Formula  Space group  System  Theory  Remark  Result
TaCoSi  Pnma  -  DFT-r2SCAN  -  mean energy of a set of vacancies 2.76 eV
Si→C substitution at the TiSi(101)/Si(001) junction interface  -  1.69×10¹⁴ per cm²  DFT-HSE06  another sort of site lies lower; a lone dopant may differ; an idealized interface; the same calculation in r2SCAN failed its lab check  electron barrier 0.61 eV; hole barrier 0.55 eV
ThPt  Cmcm  -  DFT-r2SCAN  -  energy of formation -1.3 eV/atom
rhombohedral Zn4Cd3S7  R3m, No. 160  -  SevenNet-l3i5 (machine-learned potential)  -  energy of formation -0.7 eV/atom
L21 GaCo2Fe  -  -0.75% uniaxial strain along [111]  rSCAN  -  density of states within about 0.2 eV of the Fermi level 0.382 states/eV per atom; mean Fermi velocity 5.032 10⁵ m/s; spin polarisation near the Fermi level -3.18 %; largest spin moment on one atom 2.918 μB
Cu3NbSe2S2  Cmm2  F on S's site  r2SCAN with HSE06 band edges  -  unpaired electrons (charge +1) 0.00; unpaired electrons (charge 0) 1; unpaired electrons (charge -1) 0.00
rhombohedral RhLa6O12  R-3, No. 148  -  r2SCAN and HSE06  -  highest polar longitudinal frequency 614 cm-1
monoclinic CuLa2PN  P21/m, No. 11  -  DFT-r2SCAN  -  elastic constant (C11) 151 GPa; elastic constant (C12) 60.9 GPa; elastic constant (C13) 65.5 GPa; elastic constant (C22) 192 GPa; elastic constant (C23) 65.9 GPa; elastic constant (C33) 156 GPa